Formula	Space group	Method	Result
C6NbTa5	#164	DFT (PBE)	unit-cell volume 134.6 Å³; number of formula units Z 1; volume per atom 11.22 Å³
ordered Ga0.25Al0.75N	#31	DFT (PBEsol)	volume of the unit cell 171.0 Å³; number of atoms in the cell 16; volume per atom 10.69 Å³
Ag2CaO4	#57	r2SCAN meta-GGA	unit cell volume 364.6 Å³; number of atoms in the cell 28
Co3Fe4Ni	#139	N12	unit cell volume 175.4 Å³; number of atoms in the cell 16
Cu4TiTeS3	Cm	r2SCAN meta-GGA	volume of the conventional unit cell (Z = 2) 336.5 Å³
MgPb2S4Sn	#12	DFT (PBEsol)	cell volume 371.4 Å³; number of atoms in the cell 16; volume per atom 23.21 Å³
cinnabar (HgS)	#152	r2SCAN+rVV10	conventional cell volume 142.9 Å³; number of atoms in the cell 6
CaF8Y2	#12	SevenNet-0 (machine-learned potential)	unit cell volume (22 atoms) 356.4 Å³